Computed values

At the r2SCAN+U shifted to the HSE06 gap level, GdNiSO7H3 (space group No. 62) shows a direct absorption edge (α = 1 μm⁻¹) of 5.75 eV, a calculated onset–gap separation (E_onset − E_gap) of 0.11 eV, a direct absorption edge (α = 10 μm⁻¹) of 6.49 eV, an absorption coefficient at 589 nm from direct transitions of 0.00 per μm and a η_max of an ideal 0.5 μm thick solar cell (direct transitions only) of 0.0 %. According to GGA-PBEsol, the (001) surface of MoFe3Al6Si2 (space group P4/nmm) has a workfunction of 3.26 eV. At the vdW-DF level, AlZnNi3Ca (space group No. 10) shows an enthalpy of formation of -0.43 eV atom⁻¹. At the r2SCAN + SOC level, electrons as charge carriers in zircon-type VNdO4 shows a thermoelectric power at 300 K and a carrier density of 1e+18 cm⁻³ of -508 μV/K, a thermoelectric power at 300 K and a carrier density of 1e+19 cm⁻³ of -312 μV/K, a thermoelectric power at 300 K and a carrier density of 1e+20 cm⁻³ of -135 μV/K and a thermoelectric power at 300 K and a carrier density of 1e+21 cm⁻³ of -36 μV/K. According to r²SCAN, a neutral Mg vacancy in Mg4P6N12S (space group I-43m) (Mg-rich) has a formation energy without structural relaxation of 8.33 eV. According to r2SCAN+rVV10 with HSE06 band edges, Se vacancy in Li2SnSe3 (space group Cc) (site 4a at 0.12 0.1 0.37) (remark: further charges may be stable) has a charge-state transition level (2+/+) referenced to the VBM of 0.15 eV, a charge-state transition level (2+/+) under the CBM of 2.06 eV, a charge-state transition level (+/0) referenced to the VBM of 0.44 eV and a charge-state transition level (+/0) under the CBM of 1.77 eV. At the r2SCAN+U level, TiS2O6 (space group No. 14) shows a vibrational free energy at 50 K of 82 meV per atom, a vibrational free energy at 100 K of 80 meV per atom, a vibrational free energy at 200 K of 71 meV per atom, a vibrational free energy at 298 K of 55 meV per atom, a vibrational free energy at 600 K of -25 meV per atom and a vibrational free energy at 1000 K of -185 meV per atom. According to r²SCAN, CdRbCs2H5 (space group No. 140) has an enthalpy of formation of -0.25 eV atom⁻¹. According to r2SCAN with HSE06 band edges, a-Al2O3 with a Pt3Ni metal gate (remark: a learned potential made the glass; doubtful) has an E_F − E_v at the interface of 3.26 eV. According to r²SCAN, CoFe3 (space group No. 139) has a reflectance dip wavelength of 410 nm and a reflectivity at the bottom of the spectral dip of 50 %. At the r²SCAN level, ZnNi4Zr (space group No. 216) shows a Zr phonon band center of 159 cm^-1, a Ni phonon band center of 206 cm^-1 and a Zn phonon band center of 134 cm^-1. At the r²SCAN level, the (100) surface of Ba5SrMg4 (space group P4/mmm) (ending in 5 Ba over SrMg4) shows a workfunction of 2.40 eV. According to LDA, Al2Co2Si (space group No. 164) (compare: elements) has a volume in the local-density approximation of 12.30 Å³ per atom and a formation energy in the local density approximation of -0.640 eV atom⁻¹. According to r²SCAN, AlGa3In4Sr2 (space group No. 115) has a plasma energy of 3.74 eV, a v_F,rms of 8.36 ×10⁵ m/s, an electrical resistivity times electron MFP of 31.6 ×10⁻¹⁶ Ω m², a ħω_p,min of 2.39 eV, a maximum Drude plasma frequency of 4.25 eV and a ρλ product along the best axis of 25.0 ×10⁻¹⁶ Ω m². At the r2SCAN+U level, VInMnF6 (space group No. 5) shows an energy above the convex hull of 53 meV per atom and a density of 3.66 g/cm^3. According to r2SCAN+rVV10, C18H20Br2N4O6 (space group No. 2) has an energy above the convex hull of 223 meV per atom, a cohesive energy of 4.82 eV atom⁻¹ and a density of 1.84 g/cm^3. At the HSE06 level, RhIrBaB2 (100) (space group No. 119) (5.8 Å film) shows a density of states within about 0.2 eV of the Fermi energy of 0.332 states/eV per atom. According to r2SCAN, with independent particles, W8CuAl5 (space group P4/mmm) has a k (film, λ = 365 nm) of 2.72 and a refractive index n of the film at 365 nm of 3.56. According to HSE06, Cd2Fr2Te3 (space group No. 12) has a calculated E_g of 1.65 eV. At the r2SCAN+U level, SnCrSr2O6 (space group No. 12) shows a paramagnetic Curie–Weiss temperature of 5.2 K. At the HSE06 level, P_O in Bi3NaO4Br2 (space group No. 38) (1 in 12) shows a calculated maximum bandgap in the neighbourhood of the Fermi energy of 1.744 eV and a calculated gap between the highest occupied and lowest unoccupied levels of 0.000 eV. At the r2SCAN+rVV10 with HSE06 band edges level, Zr_La in LaSbS2Br2 (space group No. 14) (site 4e at 0.38 0.62 0.26) shows a charge-state transition level (+/0) referenced to the VBM of 2.13 eV, a charge-state transition level (+/0) under the CBM of 0.86 eV, a charge-state transition level (0/-) referenced to the VBM of 2.53 eV and a charge-state transition level (0/-) under the CBM of 0.46 eV. At the r²SCAN level, SnGa4Pd3La2 (space group No. 115) shows a calculated E_g of 0.00 eV. According to HSE06 with spin-orbit coupling, Rb2Te2 (space group No. 55) has a signed inversion gap at the HSE06 level (positive if normal, negative if inverted) of 1.74 eV, an energy gap E_g from HSE06 with spin-orbit interaction of 1.59 eV and a topological energy gap from the HSE06 hybrid functional of 0.00 eV. According to r²SCAN, Al2Y5Se2 (space group No. 64) has an orbital-resolved DOS at E_F for Y 4d (eV⁻¹ per Y atom) of 0.93, an orbital-resolved DOS at E_F for Al 3p (eV⁻¹ per Al atom) of 0.16 and an orbital-resolved DOS at E_F for Se 4p (eV⁻¹ per Se atom) of 0.047. According to r²SCAN, In3AgPt2Y2La (space group No. 38) has a volume of 22.9 Å³ per atom. According to r²SCAN, Al4Mo (space group No. 87) has a bulk resistivity × MFP, c direction of 24.76 10⁻¹⁶ Ω m². At the r²SCAN level, Bi7La2O14 (space group No. 1) shows a volume of 18.0 Å³ per atom. According to r²SCAN, Pt4B (01-12) (space group No. 166) (2 Pt termination above Pt2B) has a surface energy γ of 1.65 J/m². At the r²SCAN level, AgSrBa2 (space group No. 63) shows a plasma energy of 2.07 eV, a v_F,rms of 2.82 ×10⁵ m/s, an electrical resistivity times electron MFP of 34.6 ×10⁻¹⁶ Ω m², a ħω_p,min of 2.01 eV, a maximum Drude plasma frequency of 2.17 eV and a ρλ product along the best axis of 29.6 ×10⁻¹⁶ Ω m². At the r2SCAN+rVV10 level, Y2TlCsS4 (space group No. 187) (at 300 K) shows a median speed of heat-carrying phonons along the lowest-κ direction of 2.2 km s⁻¹ and a median relaxation time τ of the heat carriers in the most thermally resistive direction of 34 ps. According to r²SCAN, Zn17ScCa (space group No. 160) has a ρλ product along the least favorable axis of 23.9 ×10⁻¹⁶ Ω m².